Computed values

Formula, Symmetry, Functional, Result
Cs2KAgF6, Fm-3m, SevenNet-0 (machine-learned potential), unit cell volume 837.6 Å³; number of atoms in the cell 40; volume per atom 20.94 Å³
BaCo2P4, I4/mmm, SG4, unit cell volume (14 atoms) 232.9 Å³
NaLi2Ac3Sb3H3, R3, DFT (PBEsol), "conventional cell volume (hexagonal axes, Z = 3) 759.0 Å³"
Ta2MoCB2, Pm, r²SCAN+D3(BJ), volume of the conventional unit cell (Z = 1) 68.87 Å³
BaTiN2, I-42d, mBEEF, volume of the conventional unit cell (Z = 4) 272.2 Å³
CsGaSe2 (cesium gallium selenide), C2/c, DFT (PBEsol), volume of the unit cell 532.4 Å³; number of atoms in the cell 16; volume per atom 33.28 Å³
SrZrSi2O7, Cmcm, DFT (PBEsol), volume of the unit cell 571.8 Å³; number of atoms in the cell 44; volume per atom 13.00 Å³
Cs2NaInF6 (cesium sodium indium fluoride), Fm-3m, DFT (PBE), unit-cell volume (Z = 4) 745.8 Å³
La2Mg17Ru4 intermetallic, I-42m, r2SCAN meta-GGA, cell volume (Z = 2) 984.9 Å³; volume per atom 21.41 Å³
Hf2PtAl3 intermetallic, Cmmm, r²SCAN+SOC, cell volume 205.2 Å³; number of formula units Z 2
HfW intermetallic, Cmmm, DFT-LDA, volume of the conventional unit cell 69.18 Å³; number of formula units Z 2
ZrNiRuZn, Pmmm, r2SCAN meta-GGA, cell volume (Z = 1) 57.92 Å³; volume per atom 14.48 Å³
GeSiO4, P-421m, SevenNet-0 (machine-learned potential), conventional cell volume 106.0 Å³; number of formula units Z 2
ZnCd2HgTe4 (zinc cadmium mercury telluride), P-42m, r2SCAN meta-GGA, volume of the conventional unit cell 268.3 Å³; number of formula units Z 1
Mg3Al4 intermetallic, C2/m, DFT-LDA, cell volume V 253.5 Å³; number of formula units Z 2
KZnP3O9, P-6c2, r2SCAN meta-GGA, unit cell volume 373.8 Å³; number of atoms in the cell 28